## K2AgP (space group Cmcm, no. 63)
r2SCAN+rVV10 results
one-dimensional rms displacement of K atoms at 298 K: 0.156 angstrom
one-dimensional rms displacement of Ag atoms at 298 K: 0.129 angstrom
one-dimensional rms displacement of P atoms at 298 K: 0.127 angstrom

## GdCo3B2 (space group P6/mmm, no. 191)
r2SCAN results
one-dimensional rms displacement of Gd atoms at 298 K: 0.066 angstrom
one-dimensional rms displacement of Co atoms at 298 K: 0.059 angstrom
one-dimensional rms displacement of B atoms at 298 K: 0.070 angstrom

## CsFe3(SeO3)2F6 (space group P-3m1, no. 164)
r2SCAN+U results
one-dimensional rms displacement of Cs atoms at 298 K: 0.149 angstrom
one-dimensional rms displacement of Fe atoms at 298 K: 0.093 angstrom
one-dimensional rms displacement of Se atoms at 298 K: 0.101 angstrom
one-dimensional rms displacement of O atoms at 298 K: 0.124 angstrom
one-dimensional rms displacement of F atoms at 298 K: 0.146 angstrom

## TaRhGe (space group F-43m, no. 216)
r2SCAN results
one-dimensional rms displacement of Ta atoms at 298 K: 0.056 angstrom
one-dimensional rms displacement of Rh atoms at 298 K: 0.058 angstrom
one-dimensional rms displacement of Ge atoms at 298 K: 0.065 angstrom

## Sr8N4S (space group F-43m)
r2SCAN+rVV10 results
one-dimensional rms displacement of Sr atoms at 298 K: 0.119 angstrom
one-dimensional rms displacement of N atoms at 298 K: 0.124 angstrom
one-dimensional rms displacement of S atoms at 298 K: 0.144 angstrom

## MgZn7O8 (space group Cm)
r2SCAN results
one-dimensional rms displacement of Mg atoms at 298 K: 0.082 angstrom
one-dimensional rms displacement of Zn atoms at 298 K: 0.086 angstrom
one-dimensional rms displacement of O atoms at 298 K: 0.084 angstrom